DFT results

Formula, Space group, Method, Result
MgZr3CN3, Pm-3m, r2SCAN, unit cell volume (8 atoms) 95.76 Å³
LaY15Si16, Cmm2, r2SCAN, conventional cell volume 1407 Å³; number of formula units Z 2; volume per atom 21.99 Å³
CdZn2S3, P63mc, r2SCAN, volume of the unit cell 256.9 Å³; number of atoms in the cell 12
SrAu2GeSe4, I222, r²SCAN+rVV10, unit cell volume 422.4 Å³; number of formula units Z 2
NaCuPuTe3, Cmcm, r²SCAN+rVV10, conventional cell volume (Z = 4) 694.8 Å³
Pb2SSe, Cm, revTPSS, cell volume V 670.6 Å³; number of formula units Z 6
barium nickelate (BaNiO3), Pnma, PBE, unit cell volume (Z = 4) 275.6 Å³; volume per atom 13.78 Å³
Sc2InAlN4, P4mm, HISS, cell volume 86.73 Å³; number of atoms in the cell 8
CaCdZnS3, P3m1, vdW-DF-C09, unit cell volume 149.0 Å³; number of atoms in the cell 6
SbNbO4, Cmmm, PBE, conventional cell volume 168.2 Å³; number of atoms in the cell 12
NaLiTe, Pnma, r2SCAN, unit cell volume 294.1 Å³; number of atoms in the cell 12; volume per atom 24.51 Å³
KNaZnGe, Pmmn, r²SCAN+rVV10, cell volume V 426.4 Å³; number of formula units Z 4
BaZn2GaAl, I-4m2, r2SCAN, unit cell volume 220.5 Å³; number of atoms in the cell 10
TiNb2WN4, P3m1, r²SCAN+SOC, unit-cell volume 83.10 Å³; number of formula units Z 1; volume per atom 10.39 Å³
Cs2GaCrF6, Fm-3m, r²SCAN+U, unit cell volume 716.4 Å³; number of atoms in the cell 40; volume per atom 17.91 Å³
BiSbSe2Te, R3m, PET-OMAD-S+D3(BJ) (machine-learned potential), "volume of the conventional unit cell (hexagonal axes, 15 atoms) 408.2 Å³"